| crystal | symmetry | case | functional | remark | result |
|---|---|---|---|---|---|
| Cr5Te6Se2 | C2/m | - | DFT-r2SCAN | - | density of states at the Fermi level with spin-orbit coupling 0.28 per eV per atom |
| lanthanum beryllium germanide LaBeGe2 | #63 | - | DFT-r2SCAN | - | volume-normalized absorption cross section of a small nanosphere in water (400–700 nm) 14 μm²/μm³; volume-normalized absorption cross section of a small nanosphere in water (700–1350 nm) 5.0 μm²/μm³ |
| Zr3GeC | #63 | - | DFT-r2SCAN | - | C44 103 GPa; C55 115 GPa; C66 123 GPa |
| La-Nd-Sn compound La3Nd2Sn4 | #14 | (001) face | r2SCAN+rVV10 | perhaps lowered by a distortion | surface energy per unit area 1.03 J/m² |